DFT results

DFT-r2SCAN gives a (2 1 0)-oriented surface of Zr4Cr4Si7 (zirconium chromium silicide) [I4/mmm, tetragonal] (terminated by Zr (out of ZrSi), with ZrSi2 beneath) an E_vac − E_F of 4.1 eV. r2SCAN+rVV10 predicts that a (1 1 2)-oriented surface of MnRhZr2Te2 (manganese rhodium zirconium telluride) [P-4m2, tetragonal] (ISPIN = 1) has an E_vac − E_F of 3.6 eV. SOGGA predicts that a (110) slab of Ir-Co-Al compound IrCo2Al (~7 Å thick) has an E_vac − E_F of 5.0 eV. r2SCAN+rVV10 gives the Sc2PTe(10-17) surface [R-3m, rhombohedral] an E_vac − E_F of 3.9 eV. rVV10 gives a 2D form of TaMoS3Te [P2/m, monoclinic] (3 layers thick) (remark: doubtful) an E_vac − E_F of 5.0 eV. DFT-r2SCAN predicts that a (1 0 0)-oriented surface of La-Mg-Tl compound La3Mg7Tl4 [C2/m, monoclinic] has an E_vac − E_F of 3.0 eV. DFT-r2SCAN gives the (11-20) surface of Nb5Ge3B [P63/mcm] an E_vac − E_F of 4.5 eV. DFT-r2SCAN predicts that a (10-10)-oriented surface of Y2Ni12As7 (yttrium nickel arsenide) [P-6, hexagonal] (Ni-terminated, with As beneath) has an E_vac − E_F of 4.0 eV. DFT-r2SCAN gives a (1 0 0)-oriented surface of V2WSi2 (vanadium tungsten silicide) [P4/mbm, tetragonal] (16.1 Å thin film) an E_vac − E_F of 4.7 eV. DFT-r2SCAN predicts that the (103) surface of Ta2Si [I4/mcm] has an E_vac − E_F of 4.1 eV. DFT-r2SCAN predicts that the (001) surface of TaPt2Be [P4/mmm] has an E_vac − E_F of 4.6 eV. DFT-r2SCAN gives the (10-14) surface of Eu2ZnGe3 [P63/mmc] an E_vac − E_F of 3.7 eV. DFT-r2SCAN predicts that the (101) surface of GdV2O4 [Pnma] has an E_vac − E_F of 2.9 eV. DFT-PBEsol predicts that the (103) surface of YCu2Si2 [I4/mmm] has an E_vac − E_F of 4.2 eV. HISS gives a (1 1 0)-oriented surface of Ir-Co-Ni compound IrCo7Ni2 [C2/m, monoclinic] (9.8 Å thin film) (remark: doubtful) an E_vac − E_F of 4.2 eV. DFT-r2SCAN gives a (3 3 -1)-oriented surface of Ni5Si3 (nickel silicide) [C2/c, monoclinic] (ISPIN = 1) an E_vac − E_F of 5.0 eV.